Calculated properties

Task: estimate the PBE result for Cr2GeC MAX phase.
Answer: cell volume 90.24 Å³ and number of formula units Z 2

Q: What does r2SCAN give for rhombohedral Ir1 La2 O7 Rb2 (space group R-3c, No. 167)?
A: The cell volume (hexagonal axes, Z = 6) is 1140 Å³.

Task: estimate the r2SCAN result for orthorhombic Au1 Mg1 Ti2 (space group Pmmm, No. 47).
Answer: cell volume (80 atoms) 1378 Å³

Task: estimate the r2SCAN+rVV10 result for orthorhombic Al2 Se1 Te2 (space group Cmc2_1, No. 36).
Answer: cell volume (20 atoms) 592.6 Å³ and volume per atom 29.63 Å³